DFT results

At the GGA-PBEsol level, BeHg₃Te₄ in P4̄3m, cubic shows a lowest optical phonon at the zone centre (negative if imaginary) of 18.47 cm⁻¹.
According to GFN1-xTB (tight binding), Al₄NPAs₂ in I4̄, tetragonal has a lowest optical phonon at the zone centre (negative if imaginary) of 83.31 cm⁻¹.
According to PET-OMat-S+D3(BJ) (machine-learned potential), V₂O₅ in P1̄, triclinic has a lowest optical phonon at the zone centre (negative if imaginary) of 73.49 cm⁻¹.
At the GGA-PBEsol level, Lu₃ScB₈ in P6/mmm, hexagonal shows a lowest optical phonon at the zone centre (negative if imaginary) of 140.7 cm⁻¹.
According to HISS+SOC, SrNiSO₆ in P312, trigonal has a lowest optical phonon at the zone centre (negative if imaginary) of 134.8 cm⁻¹.
At the HSE level, ScIrGa in P6̄m2, hexagonal shows a lowest optical phonon at the zone centre (negative if imaginary) of 99.70 cm⁻¹.
At the PET-MAD-S 1.6 (machine-learned potential) level, YGa3 in Pm-3m shows a lowest optical phonon at the zone centre (negative if imaginary) of 58.46 cm⁻¹.
At the PET-OMat-S (machine-learned potential) level, Nb₅Mn in Cmmm, orthorhombic shows a lowest optical phonon at the zone centre (negative if imaginary) of 115.3 cm⁻¹.
At the GGA-PBEsol level, Ga2AlBN4 in P-42m shows a lowest optical phonon at the zone centre (negative if imaginary) of 199.8 cm⁻¹, a mean electronic relative permittivity of 5.501, a mean lattice thermal conductivity at 300 K of 83.32 W/(m K), a lattice thermal conductivity across the c axis at 300 K of 90.06 W/(m K), a lattice thermal conductivity along the c axis at 300 K of 69.84 W/(m K) and a mean lattice thermal conductivity at 300 K with a single isotope of each element of 90.63 W/(m K).
According to r²SCAN, PbNb₂O₆ in C2/m, monoclinic (-1.5% biaxial strain parallel to (001)) has a lowest optical phonon at the zone centre (negative if imaginary) of 53.82 cm⁻¹.
According to GGA-PBEsol, Li2PbGeS3Se in Cm (-2% biaxial strain in the (010) plane) has a lowest optical phonon at the zone centre (negative if imaginary) of 29.53 cm⁻¹, a mean electronic relative permittivity of 8.529 and a long-wavelength refractive index (mean over directions) of 2.920.
According to HSE, HfZnBi in I4/mmm, tetragonal (lattice fixed to that of TiZnBi) has a lowest optical phonon at the zone centre (negative if imaginary) of 68.34 cm⁻¹.
At the SevenNet-l3i5 (machine-learned potential) level, SrZrP₂O₈ in P3̄, trigonal shows a lowest optical phonon at the zone centre (negative if imaginary) of -56.60 cm⁻¹.
According to GGA-PBEsol, Ni₂Cu₂Al in I4/mmm, tetragonal (-2% biaxial strain parallel to (001)) has a lowest optical phonon at the zone centre (negative if imaginary) of 159.2 cm⁻¹.
At the GGA-PBEsol level, Sr₆AsN in C2/m, monoclinic shows a lowest optical phonon at the zone centre (negative if imaginary) of 52.17 cm⁻¹.
According to HSE, BaCu₂Te₂ in P3̄m1, trigonal has a lowest optical phonon at the zone centre (negative if imaginary) of 37.45 cm⁻¹.
According to r²SCAN, ScNi₄Ga in Cmmm, orthorhombic has a lowest optical phonon at the zone centre (negative if imaginary) of 93.95 cm⁻¹.
According to r²SCAN, YZr₂N₃ in P3̄m1, trigonal has a lowest optical phonon at the zone centre (negative if imaginary) of 138.6 cm⁻¹.
At the SevenNet-l3i5 (machine-learned potential) level, Sr3InO in Pm-3m (+2% biaxial strain in the (001) plane, other dimensions held) shows a lowest optical phonon at the zone centre (negative if imaginary) of 66.85 cm⁻¹.
At the GGA-PBEsol level, TiNbMoN₃ in Cm, monoclinic shows a lowest optical phonon at the zone centre (negative if imaginary) of 247.2 cm⁻¹.
According to HSE, V₅Mo₂ in I4/mmm, tetragonal (lattice fixed to that of Ta₅Mo₂) has a lowest optical phonon at the zone centre (negative if imaginary) of -130.3 cm⁻¹.
According to MACE-MPA-0 (machine-learned potential), MgCd₃Hg₂Te₆ in P3m1, trigonal has a lowest optical phonon at the zone centre (negative if imaginary) of 16.66 cm⁻¹.
At the PBEsol+D3(BJ) level, orthorhombic SiS₂ in Ibam, orthorhombic (+3% axial strain along [100] at fixed cross-section) (remark: doubtful: it relaxed to a cell whose proportions differ from the given one's by over 8%) shows a lowest optical phonon at the zone centre (negative if imaginary) of 79.87 cm⁻¹.
According to GGA-PBEsol, Ti2N2S in Cmc21 (+2% uniaxial strain along [001]) has a lowest optical phonon at the zone centre (negative if imaginary) of 62.65 cm⁻¹, a mean electronic relative permittivity of 7.984 and a long-wavelength refractive index (mean over directions) of 2.826.